DFT results

crystal & symmetry & method & calculated E_g (incl. any SOC shift) − STH level depth [eV] \\
\hline
Al3 Ge2 Li1 Na6 O12 & Pc & derived from HSE06, and from the study of self-trapping (r2SCAN, with the carrier's self-interaction removed), with any spin-orbit correction & 2.61 \\